DFT results

* non-crystalline Ta₀.₅₉Ge₀.₂₁Hf₀.₂Ox: r2SCAN with HSE06's shift (remark: a learned potential made the glass) calculated Tauc gap 4.903 eV, refractive index at 633 nm 1.981
* amorphous Ti37Hf32Al31 oxide: r2SCAN with HSE06's shift (remark: a learned potential made the glass) calculated Tauc gap 4.292 eV, refractive index at 633 nm 2.095
* non-crystalline Sn–Ge–Sb–Se (8 at.% Sn, 23 at.% Ge, 22 at.% Sb and 47 at.% Se): r2SCAN with HSE06's shift (remark: a learned potential made the glass; this method failed a lab check: Tauc gap, between like materials) calculated Tauc gap 0.842 eV
* amorphous Si53Ca39B8 oxynitride with 43% N: r2SCAN with HSE06's shift (remark: a learned potential made the glass) calculated Tauc gap 4.857 eV, refractive index at 633 nm 1.807
* non-crystalline Ga–S (26 at.% Ga and 74 at.% S): r2SCAN with HSE06's shift (remark: a learned potential made the glass; this method failed a lab check: Tauc gap, between like materials) calculated Tauc gap 2.222 eV
* non-crystalline Al₀.₅₉Ge₀.₄₁Ox: r2SCAN with HSE06's shift (remark: a learned potential made the glass) calculated Tauc gap 4.528 eV, refractive index at 633 nm 1.712
* non-crystalline As–Sb–Se (24 at.% As, 16 at.% Sb and 60 at.% Se): r2SCAN with HSE06's shift (remark: a learned potential made the glass; this method failed a lab check: Tauc gap, between like materials) calculated Tauc gap 1.44 eV
* non-crystalline Si-B-Zr-O-N (cation ratio Si:B:Zr = 70:19:11, N/(N+O) = 0.12): r2SCAN with HSE06's shift (remark: a learned potential made the glass) calculated Tauc gap 5.218 eV, refractive index at 633 nm 1.586